Computed values

Within r2SCAN, In_i diffusion in CdTe (cadmium telluride) (zinc-blende, q=+1) (remark: this method missed its lab check) is found to have a 3D migration barrier of 0.80 eV.